formula	symmetry	theory	remark	result
CdLi3	Fm-3m	PET-OMAD-S (machine-learned potential)	-	conventional cell volume 283.0 Å³; number of formula units Z 4
In2Ag2Ba	C2/c	r2SCAN	-	cell volume 554.8 Å³; number of formula units Z 4
AlVNb2B8	P6/mmm	r2SCAN	-	volume of the conventional unit cell 104.4 Å³; number of atoms in the cell 12; volume per atom 8.700 Å³
Ba2Sr2Sb2O	I4/mmm	PBEsol	-	unit cell volume (Z = 2) 449.0 Å³
Fe3Mn	Pmm2	PW91	-	unit cell volume 41.13 Å³; number of atoms in the cell 4
InLiO2	R-3m	PBEsol	-	unit cell volume (hexagonal axes) 162.0 Å³; number of formula units Z 3
Zr2GeSiO8	I-4	LDA	-	volume of the conventional unit cell 236.0 Å³; number of atoms in the cell 24
Zr4CdAlC2	P-6m2	PET-OMAD-S (machine-learned potential)	-	cell volume 139.0 Å³; number of atoms in the cell 8
SiSSe	Pm	HSE06+D3	-	volume of the unit cell 142.7 Å³; number of formula units Z 2
In2SbSe	P4/mmm	r2SCAN+rVV10	-	volume of the conventional unit cell (Z = 1) 104.3 Å³
chalcopyrite InLiS2	-	PBEsol	-	unit cell volume (16 atoms) 360.4 Å³; volume per atom 22.53 Å³
CoSc6Sb2	P-62m	r2SCAN	-	conventional cell volume 197.3 Å³; number of formula units Z 1; volume per atom 21.92 Å³
NbYN2I2	P21/m	r2SCAN+D4	-	unit-cell volume (12 atoms) 304.7 Å³
RhRuTaSc	F-43m	r2SCAN	-	volume of the conventional unit cell (Z = 4) 256.0 Å³; volume per atom 16.00 Å³
MoPd5CuAg	Fmm2	PBEsol	doubtful: it relaxed to a cell whose proportions differ from the given one's by over 8%	volume of the unit cell (32 atoms) 463.1 Å³
HfAmBa2O6	P4/mmm	r2SCAN	-	unit cell volume (10 atoms) 157.7 Å³; volume per atom 15.77 Å³